1. ScNb2Mn3 [P4/mmm]: r2SCAN ε″ (interband, 0.5 eV) 57, ε″ (interband, 0.75 eV) 36, ε″ (interband, 1 eV) 26, ε″ (interband, 1.25 eV) 26, ε″ (interband, 1.5 eV) 23, ε″ (interband, 2 eV) 19
2. Pd3Te2 [No. 63]: r2SCAN ε″ (interband, 3 eV) 8.0, ε″ (interband, 5 eV) 5.8
3. NbLa2BaN4 [No. 63]: r2SCAN ε″ (interband, 3 eV) 4.2, ε″ (interband, 5 eV) 6.5
4. LuAuAl [P-62m]: r2SCAN ε″ (interband, 3 eV) 14, ε″ (interband, 5 eV) 7.1
5. RhYLa2Ca [No. 123]: r2SCAN ε″ (interband, 0.5 eV) 62, ε″ (interband, 0.75 eV) 43, ε″ (interband, 1 eV) 27, ε″ (interband, 1.25 eV) 22, ε″ (interband, 1.5 eV) 17, ε″ (interband, 2 eV) 15
6. IrRhMoNb [No. 47]: r2SCAN ε″ (interband, 3 eV) 29, ε″ (interband, 5 eV) 14
7. PtMo [No. 38]: r2SCAN ε″ (interband, 3 eV) 31, ε″ (interband, 5 eV) 11
8. TiRh4Zn2Sn [P4/mmm]: r2SCAN ε″ (interband, 0.5 eV) 17, ε″ (interband, 0.75 eV) 18, ε″ (interband, 1 eV) 21, ε″ (interband, 1.25 eV) 21, ε″ (interband, 1.5 eV) 19, ε″ (interband, 2 eV) 23
9. RuNb2Hf2 [No. 139]: r2SCAN ε″ (interband, 3 eV) 18, ε″ (interband, 5 eV) 15
10. Y6Ru5Ag [Immm]: r2SCAN ε″ (interband, 3 eV) 10, ε″ (interband, 5 eV) 8.6
11. PbRhCeH2 [No. 194]: r2SCAN ε″ (interband, 3 eV) 12, ε″ (interband, 5 eV) 7.6
12. InSc2B2 [No. 65]: r2SCAN ε″ (interband, 3 eV) 13, ε″ (interband, 5 eV) 8.7
13. IrGe [No. 194]: r2SCAN ε″ (interband, 0.5 eV) 3.9, ε″ (interband, 0.75 eV) 6.9, ε″ (interband, 1 eV) 15, ε″ (interband, 1.25 eV) 22, ε″ (interband, 1.5 eV) 28, ε″ (interband, 2 eV) 19
14. Zn2Ni3Y [No. 65]: r2SCAN ε″ (interband, 0.5 eV) 92, ε″ (interband, 0.75 eV) 58, ε″ (interband, 1 eV) 34, ε″ (interband, 1.25 eV) 25, ε″ (interband, 1.5 eV) 23, ε″ (interband, 2 eV) 18
15. AlCuAu2 [No. 12]: r2SCAN ε″ (interband, 3 eV) 11, ε″ (interband, 5 eV) 5.1
16. Bi3Sr [No. 71]: r²SCAN+rVV10 ε″ (interband, 0.5 eV) 41, ε″ (interband, 0.75 eV) 40, ε″ (interband, 1 eV) 38, ε″ (interband, 1.25 eV) 36, ε″ (interband, 1.5 eV) 32, ε″ (interband, 2 eV) 23
17. Yb3P2S8 [P-3m1]: r²SCAN+rVV10 ε″ (interband, 0.5 eV) 7.8, ε″ (interband, 0.75 eV) 5.1, ε″ (interband, 1 eV) 4.1, ε″ (interband, 1.25 eV) 1.0, ε″ (interband, 1.5 eV) 0.61, ε″ (interband, 2 eV) 1.7
18. BiAuPd4Mg2 [No. 166]: r2SCAN ε″ (interband, 0.5 eV) 78, ε″ (interband, 0.75 eV) 43, ε″ (interband, 1 eV) 28, ε″ (interband, 1.25 eV) 22, ε″ (interband, 1.5 eV) 17, ε″ (interband, 2 eV) 13
19. Pd4MgLa2Ge3 [No. 115]: r2SCAN ε″ (interband, 0.5 eV) 92, ε″ (interband, 0.75 eV) 50, ε″ (interband, 1 eV) 24, ε″ (interband, 1.25 eV) 20, ε″ (interband, 1.5 eV) 15, ε″ (interband, 2 eV) 12
20. Ga3AgSr [No. 119]: r2SCAN ε″ (interband, 3 eV) 13, ε″ (interband, 5 eV) 5.2
21. GaPd6Se2 [No. 107]: r2SCAN ε″ (interband, 3 eV) 8.1, ε″ (interband, 5 eV) 4.8
22. Ru5WTi4 [No. 123]: r2SCAN ε″ (interband, 3 eV) 30, ε″ (interband, 5 eV) 15
23. Zn3RuBa [No. 74]: r2SCAN ε″ (interband, 0.5 eV) 26, ε″ (interband, 0.75 eV) 26, ε″ (interband, 1 eV) 25, ε″ (interband, 1.25 eV) 21, ε″ (interband, 1.5 eV) 19, ε″ (interband, 2 eV) 11
24. Bi3Ir [No. 204]: r²SCAN+rVV10 ε″ (interband, 0.5 eV) 8.6, ε″ (interband, 0.75 eV) 11, ε″ (interband, 1 eV) 29, ε″ (interband, 1.25 eV) 31, ε″ (interband, 1.5 eV) 35, ε″ (interband, 2 eV) 34
25. La3Ni4Ga4 [I-43m]: r2SCAN ε″ (interband, 0.5 eV) 54, ε″ (interband, 0.75 eV) 35, ε″ (interband, 1 eV) 25, ε″ (interband, 1.25 eV) 30, ε″ (interband, 1.5 eV) 36, ε″ (interband, 2 eV) 23
26. AgIr4Y5 [No. 123]: r2SCAN ε″ (interband, 3 eV) 7.6, ε″ (interband, 5 eV) 12
27. LaY5Rh6 [Immm]: r2SCAN ε″ (interband, 3 eV) 11, ε″ (interband, 5 eV) 8.3
28. Ni4Ga3Si [R3]: r2SCAN ε″ (interband, 3 eV) 15, ε″ (interband, 5 eV) 12
29. Ca3Tl [Fm-3m]: r2SCAN ε″ (interband, 3 eV) 5.9, ε″ (interband, 5 eV) 2.0
30. Sc3As2Te [No. 139]: r2SCAN ε″ (interband, 3 eV) 11, ε″ (interband, 5 eV) 7.7
31. Pt4RhTi [No. 12]: r2SCAN ε″ (interband, 0.5 eV) 128, ε″ (interband, 0.75 eV) 94, ε″ (interband, 1 eV) 62, ε″ (interband, 1.25 eV) 45, ε″ (interband, 1.5 eV) 38, ε″ (interband, 2 eV) 34
32. Sn3Ir4MgSr2 [No. 115]: r2SCAN ε″ (interband, 3 eV) 9.4, ε″ (interband, 5 eV) 4.6